Simulation summary

Within r²SCAN, V2WMo (space group P4/mmm) is found to have a plasma energy of 7.55 eV, a Fermi velocity vF (rms) of 6.73 ×10⁵ m/s and a resistivity–mean free path product (ρλ) of 6.42 ×10⁻¹⁶ Ω m².
MoNi₄Ru (space group Cmcm) was studied in r²SCAN, where its plasma energy equals 3.42 eV, its Fermi velocity vF (rms) equals 2.73 ×10⁵ m/s, its resistivity–mean free path product (ρλ) equals 13.1 ×10⁻¹⁶ Ω m², its smallest intraband plasma frequency equals 2.84 eV, its maximum plasma frequency equals 4.04 eV and its ρλ along the most favorable axis equals 9.54 ×10⁻¹⁶ Ω m².
La₄GaNTe (space group Cmcm) was studied in r2SCAN+rVV10, where its plasma energy equals 2.12 eV, its Fermi velocity vF (rms) equals 2.62 ×10⁵ m/s, its resistivity–mean free path product (ρλ) equals 32.0 ×10⁻¹⁶ Ω m², its smallest intraband plasma frequency equals 1.65 eV, its maximum plasma frequency equals 2.33 eV and its ρλ along the most favorable axis equals 26.1 ×10⁻¹⁶ Ω m².
Sc2MgInC (space group P4/mmm) was studied in r²SCAN, where its plasma energy equals 4.01 eV, its Fermi velocity vF (rms) equals 4.75 ×10⁵ m/s, its resistivity–mean free path product (ρλ) equals 15.5 ×10⁻¹⁶ Ω m², its smallest intraband plasma frequency equals 3.79 eV, its maximum plasma frequency equals 4.11 eV and its ρλ along the most favorable axis equals 14.9 ×10⁻¹⁶ Ω m².
Within r²SCAN, Mg₅Ga₆ (space group P6₃/mcm) is found to have a plasma energy of 5.99 eV, a Fermi velocity vF (rms) of 8.74 ×10⁵ m/s, a resistivity–mean free path product (ρλ) of 12.7 ×10⁻¹⁶ Ω m², a smallest intraband plasma frequency of 4.20 eV, a maximum plasma frequency of 8.50 eV and a ρλ along the most favorable axis of 6.69 ×10⁻¹⁶ Ω m².
Within r²SCAN, Mg4Pd2Ag3 (space group P-3m1) is found to have a plasma energy of 7.53 eV, a Fermi velocity vF (rms) of 10.6 ×10⁵ m/s, a resistivity–mean free path product (ρλ) of 9.46 ×10⁻¹⁶ Ω m², a smallest intraband plasma frequency of 7.39 eV, a maximum plasma frequency of 7.59 eV and a ρλ along the most favorable axis of 9.33 ×10⁻¹⁶ Ω m².
Sr₃Ni₂In₃ (space group C2/m) was studied in r²SCAN, where its plasma energy equals 3.83 eV, its Fermi velocity vF (rms) equals 5.70 ×10⁵ m/s, its resistivity–mean free path product (ρλ) equals 19.9 ×10⁻¹⁶ Ω m², its smallest intraband plasma frequency equals 2.89 eV, its maximum plasma frequency equals 4.36 eV and its ρλ along the most favorable axis equals 15.4 ×10⁻¹⁶ Ω m².
Ba₂CaPd₃Sb₄ (space group P4̄m2) was studied in r2SCAN+rVV10, where its plasma energy equals 2.98 eV, its Fermi velocity vF (rms) equals 4.53 ×10⁵ m/s, its resistivity–mean free path product (ρλ) equals 26.4 ×10⁻¹⁶ Ω m², its smallest intraband plasma frequency equals 1.63 eV, its maximum plasma frequency equals 3.47 eV and its ρλ along the most favorable axis equals 20.0 ×10⁻¹⁶ Ω m².
Ba₂Zn₃Sb₂O₂ (space group I4/mmm) was studied in r²SCAN, where its plasma energy equals 0.50 eV, its Fermi velocity vF (rms) equals 2.95 ×10⁵ m/s, its resistivity–mean free path product (ρλ) equals 650 ×10⁻¹⁶ Ω m², its smallest intraband plasma frequency equals 0.17 eV, its maximum plasma frequency equals 0.61 eV and its ρλ along the most favorable axis equals 463 ×10⁻¹⁶ Ω m².
Ti8CN4 (space group R-3m) was studied in r²SCAN, where its plasma energy equals 3.27 eV, its Fermi velocity vF (rms) equals 3.04 ×10⁵ m/s, its resistivity–mean free path product (ρλ) equals 14.5 ×10⁻¹⁶ Ω m², its smallest intraband plasma frequency equals 2.85 eV, its maximum plasma frequency equals 3.46 eV and its ρλ along the most favorable axis equals 13.4 ×10⁻¹⁶ Ω m².
Sr6Pt2N (space group P21/c) was studied in r²SCAN, where its plasma energy equals 1.79 eV, its Fermi velocity vF (rms) equals 2.86 ×10⁵ m/s, its resistivity–mean free path product (ρλ) equals 45.5 ×10⁻¹⁶ Ω m², its smallest intraband plasma frequency equals 1.65 eV, its maximum plasma frequency equals 1.94 eV and its ρλ along the most favorable axis equals 39.5 ×10⁻¹⁶ Ω m².
SrPtZnGe₂ (space group I4̄m2) was studied in r²SCAN, where its plasma energy equals 5.10 eV, its Fermi velocity vF (rms) equals 7.79 ×10⁵ m/s, its resistivity–mean free path product (ρλ) equals 15.1 ×10⁻¹⁶ Ω m², its smallest intraband plasma frequency equals 4.94 eV, its maximum plasma frequency equals 5.41 eV and its ρλ along the most favorable axis equals 13.6 ×10⁻¹⁶ Ω m².
Within r²SCAN, Y₄Zr₂In₃N₃ (space group C2/c) is found to have a plasma energy of 3.33 eV, a Fermi velocity vF (rms) of 4.28 ×10⁵ m/s, a resistivity–mean free path product (ρλ) of 21.8 ×10⁻¹⁶ Ω m², a smallest intraband plasma frequency of 1.13 eV, a maximum plasma frequency of 4.01 eV and a ρλ along the most favorable axis of 15.4 ×10⁻¹⁶ Ω m².
Within r²SCAN, LiAg₂F₄ (space group Fddd) is found to have a plasma energy of 0.80 eV, a Fermi velocity vF (rms) of 1.23 ×10⁵ m/s, a resistivity–mean free path product (ρλ) of 105 ×10⁻¹⁶ Ω m², a smallest intraband plasma frequency of 0.26 eV, a maximum plasma frequency of 1.18 eV and a ρλ along the most favorable axis of 51.8 ×10⁻¹⁶ Ω m².
Sc₄MgC₂Sb (space group P6̄m2) was studied in r²SCAN, where its plasma energy equals 3.18 eV, its Fermi velocity vF (rms) equals 4.64 ×10⁵ m/s, its resistivity–mean free path product (ρλ) equals 32.2 ×10⁻¹⁶ Ω m², its smallest intraband plasma frequency equals 0.66 eV, its maximum plasma frequency equals 3.86 eV and its ρλ along the most favorable axis equals 22.2 ×10⁻¹⁶ Ω m².
K₂NaMgF₆ (space group Fm3̄m) was studied in r²SCAN, where its plasma energy equals 1.14 eV, its Fermi velocity vF (rms) equals 0.92 ×10⁵ m/s, its resistivity–mean free path product (ρλ) equals 36.4 ×10⁻¹⁶ Ω m² and its current spin polarization equals -100 %.
Within r²SCAN, WPd₃Pt₁₂ (space group P4/mmm) is found to have a plasma energy of 4.05 eV, a Fermi velocity vF (rms) of 2.76 ×10⁵ m/s, a resistivity–mean free path product (ρλ) of 9.97 ×10⁻¹⁶ Ω m², a smallest intraband plasma frequency of 2.47 eV, a maximum plasma frequency of 4.64 eV and a ρλ along the most favorable axis of 7.91 ×10⁻¹⁶ Ω m².
NiPt₂Cu₅ (space group Pbam) was studied in r²SCAN, where its plasma energy equals 5.32 eV, its Fermi velocity vF (rms) equals 5.35 ×10⁵ m/s, its resistivity–mean free path product (ρλ) equals 11.0 ×10⁻¹⁶ Ω m², its smallest intraband plasma frequency equals 5.03 eV, its maximum plasma frequency equals 5.46 eV and its ρλ along the most favorable axis equals 10.2 ×10⁻¹⁶ Ω m².
Within r²SCAN, Hf₂NbRu₃ (space group P4/mmm) is found to have a plasma energy of 3.74 eV, a Fermi velocity vF (rms) of 3.86 ×10⁵ m/s, a resistivity–mean free path product (ρλ) of 15.8 ×10⁻¹⁶ Ω m², a smallest intraband plasma frequency of 2.63 eV, a maximum plasma frequency of 4.19 eV and a ρλ along the most favorable axis of 12.9 ×10⁻¹⁶ Ω m².
Within r²SCAN, ZrNb₂ (space group I4/mmm) is found to have a plasma energy of 5.44 eV, a Fermi velocity vF (rms) of 4.06 ×10⁵ m/s, a resistivity–mean free path product (ρλ) of 7.26 ×10⁻¹⁶ Ω m², a smallest intraband plasma frequency of 4.48 eV, a maximum plasma frequency of 5.86 eV and a ρλ along the most favorable axis of 6.34 ×10⁻¹⁶ Ω m².
Mn2S3 (space group C2/m) was studied in r²SCAN, where its plasma energy equals 2.32 eV, its Fermi velocity vF (rms) equals 3.87 ×10⁵ m/s, its resistivity–mean free path product (ρλ) equals 38.2 ×10⁻¹⁶ Ω m², its smallest intraband plasma frequency equals 1.84 eV, its maximum plasma frequency equals 2.64 eV and its ρλ along the most favorable axis equals 30.5 ×10⁻¹⁶ Ω m².
Within r²SCAN, MnCu₄Zn (space group P4/mmm) is found to have a plasma energy of 5.94 eV, a Fermi velocity vF (rms) of 7.74 ×10⁵ m/s, a resistivity–mean free path product (ρλ) of 11.3 ×10⁻¹⁶ Ω m², a smallest intraband plasma frequency of 2.98 eV, a maximum plasma frequency of 6.96 eV and a ρλ along the most favorable axis of 8.41 ×10⁻¹⁶ Ω m².
Within r²SCAN, Ti₅CoSb₂ (space group I4/mcm) is found to have a plasma energy of 2.15 eV, a Fermi velocity vF (rms) of 1.82 ×10⁵ m/s, a resistivity–mean free path product (ρλ) of 21.1 ×10⁻¹⁶ Ω m², a smallest intraband plasma frequency of 1.89 eV, a maximum plasma frequency of 2.60 eV and a ρλ along the most favorable axis of 14.9 ×10⁻¹⁶ Ω m².
Within r²SCAN, Gd2ThMg (space group P4/mmm) is found to have a plasma energy of 3.04 eV, a Fermi velocity vF (rms) of 3.98 ×10⁵ m/s, a resistivity–mean free path product (ρλ) of 22.6 ×10⁻¹⁶ Ω m², a smallest intraband plasma frequency of 2.41 eV, a maximum plasma frequency of 3.31 eV and a ρλ along the most favorable axis of 19.4 ×10⁻¹⁶ Ω m².